Calculated properties

crystal; space group; case; functional; remark; surface energy [J/m2]
Pt3Pd; P63/mmc, No. 194; (0001) facet, 7.0 Å thick; HISS; doubtful: it includes the strain energy of another functional's geometry; 1.4
HfPt2Si2; I4/mmm, No. 139; (1 0 0) facet, 3.9 Å thick; DFT (PBEsol); -; 1.6
VPd5; Cmmm, No. 65; (1 0 0) facet, 5.8 Å thick; DFT (PBEsol); -; 2.1
Sc2TeS2; Immm; (011) surface; r2SCAN+rVV10; -; 0.5
Ti3Mo2Tc2; R-3m, No. 166; (11-23) facet; DFT (r2SCAN); -; 3.0
Hf2NbSb; P4/mmm, No. 123; (0 0 1) facet, terminated by a half-occupied layer of Sb over Hf; DFT (r2SCAN); -; 1.1
barium zinc orthosilicate; P63, No. 173; (11-20) facet, terminated by a half-occupied layer of Ba over O; DFT (r2SCAN); -; 1.0
magnesium tin nitride; Pna21, No. 33; (1 1 0) facet; DFT (r2SCAN); may be polar; 1.8